Computed values

PBE+U predicts that cubic Mn3SrGe4O12 (Im-3, no. 204) has a unit cell volume of 421.2 Å³ and a number of formula units Z of 2. r2SCAN meta-GGA gives orthorhombic La2SrO4 (Cmcm, no. 63) a unit cell volume (Z = 4) of 487.1 Å³. MACE-MPA-0 (machine-learned potential) gives tetragonal ZrCdO2Se (P4/mmm, no. 123) a unit cell volume (5 atoms) of 95.65 Å³. r2SCAN meta-GGA gives C49 HfSi2 (Cmcm) a unit cell volume of 194.3 Å³, a number of formula units Z of 4 and a volume per atom of 16.19 Å³. r2SCAN meta-GGA predicts that Y3BiSb2 (Immm) has a unit cell volume (12 atoms) of 365.6 Å³. DFT (PBE) predicts that tetragonal NaAs (P4/mmm, no. 123) has a unit cell volume (2 atoms) of 41.14 Å³ and a volume per atom of 20.57 Å³. r2SCAN meta-GGA gives monoclinic AgIr2Mg8 (C2/m, no. 12) a unit cell volume (Z = 2) of 401.7 Å³ and a volume per atom of 18.26 Å³. HSE06 hybrid DFT predicts that BiGa2AlN4 (Aem2) has a unit cell volume (Z = 4) of 416.9 Å³. r²SCAN+U gives monoclinic Mn3Mg10O16 (C2/m, no. 12) a unit cell volume of 581.2 Å³, a number of formula units Z of 2 and a volume per atom of 10.02 Å³. GFN1-xTB (tight binding) predicts that karrooite (Ti2MgO5) has a unit cell volume of 318.4 Å³ and a number of atoms in the cell of 32. SevenNet-l3i5 (machine-learned potential) predicts that ScGaZnO4 (R3m) has a unit cell volume (hexagonal axes) of 245.0 Å³ and a number of atoms in the cell of 21. MACE-MPA-0 (machine-learned potential) gives Pt2GeSi (Pmn21) a unit cell volume (8 atoms) of 127.7 Å³ and a volume per atom of 15.96 Å³. r²SCAN+U gives tetragonal NiF4 (I4/mmm, no. 139) a unit cell volume (Z = 2) of 111.4 Å³. r2SCAN meta-GGA predicts that hexagonal VTiSb (P63/mmc, no. 194) has a unit cell volume (Z = 2) of 106.6 Å³ and a volume per atom of 17.76 Å³. PET-OMAD-S (machine-learned potential) gives cubic BaSi2 (P4332, no. 212) a unit cell volume of 297.4 Å³ and a number of atoms in the cell of 12. r²SCAN+rVV10 gives monoclinic CrMgCuTe3 (P21/m, no. 11) a unit cell volume (48 atoms) of 1159 Å³ and a volume per atom of 24.14 Å³. HSE06 hybrid DFT predicts that orthorhombic NbInPb2O6 (Imm2, no. 44) has a unit cell volume of 285.8 Å³ and a number of atoms in the cell of 20. r2SCAN meta-GGA gives tetragonal Co2Fe (P4/mmm, no. 123) a unit cell volume (6 atoms) of 67.56 Å³ and a volume per atom of 11.26 Å³. HSE06 hybrid DFT gives rhombohedral perovskite GaLaO3 a unit cell volume (hexagonal axes, 30 atoms) of 353.1 Å³. PET-OMat-S (machine-learned potential) predicts that tetragonal PbSnCdMgS4 (I-4, no. 82) has a unit cell volume (16 atoms) of 475.7 Å³. r²SCAN+rVV10 predicts that trigonal Mg5O9H8 (P-3m1, no. 164) has a unit cell volume (22 atoms) of 176.4 Å³. MS0 gives tetragonal Sn2Au2La (I4/mmm, no. 139) a unit cell volume (Z = 2) of 240.3 Å³. r2SCAN meta-GGA gives trigonal Rb2HfP2O8 (P-3, no. 147) a unit cell volume (Z = 1) of 222.6 Å³ and a volume per atom of 17.12 Å³. optB88-vdW predicts that monoclinic AsSeI (P21/c, no. 14) has a unit cell volume of 366.2 Å³, a number of formula units Z of 4 and a volume per atom of 30.52 Å³. DFT-LDA gives rock-salt WN a unit cell volume of 78.70 Å³, a number of atoms in the cell of 8 and a volume per atom of 9.838 Å³. SevenNet-0 (machine-learned potential) gives tetragonal AuFe3La2Si4 (P-4m2, no. 115) (remark: not the ground state) a unit cell volume of 172.0 Å³ and a number of formula units Z of 1. PET-OMat-S (machine-learned potential) predicts that C15 Co2Sc has a unit cell volume (24 atoms) of 326.7 Å³. r2SCAN meta-GGA predicts that tetragonal Be2Fe5P (I4/mmm, no. 139) has a unit cell volume (Z = 2) of 167.4 Å³. DFT-LDA gives tetragonal Al3Ga2Ti (P-4m2, no. 115) a unit cell volume (Z = 1) of 96.63 Å³ and a volume per atom of 16.11 Å³. r2SCAN meta-GGA gives rhombohedral Na8GeSi6O18 (R-3m, no. 166) a unit cell volume (hexagonal axes, 99 atoms) of 1134 Å³. MACE-MPA-0 (machine-learned potential) gives hexagonal Nb3C2 (P63/mmc, no. 194) a unit cell volume of 135.5 Å³ and a number of atoms in the cell of 10. r2SCAN meta-GGA predicts that Sr2ZnTl2Sn (P3m1) has a unit cell volume of 349.1 Å³ and a number of atoms in the cell of 12.